Calculated properties

Calculations on a (010) thin film of tantalum pentoxide (thickness ~13 Å, Se replacing the outermost O atoms) with PBE yield a work function of 4.37 eV.
Calculations on monoclinic Ca2MgTeO6 in P2_1/c with PBE yield a volume of 12.1 Å³ per atom.